{"formula": "Bi1.5Ir0.5Te3", "sg": "R-3m", "case": "random alloy", "xc": "r²SCAN+rVV10", "mean nearest neighbour distances (Bi–Te) [Å]": 3.16, "mean nearest neighbour distances (Ir–Te) [Å]": 2.73}
{"formula": "Na2AgInBr6", "sg": "R3", "xc": "r²SCAN+rVV10 shifted to the HSE06 gap", "calculated onset above band gap [eV]": 0.39, "onset of direct absorption at 10 per μm [eV]": 3.52, "direct absorption at 589 nm [per μm]": 0.00, "efficiency of an ideal solar cell 0.5 μm thick by direct absorption [%]": 5.2}